DFT results

C13H10N2O3 in #2 by r2SCAN+rVV10 -> calculated bandgap 1.93 eV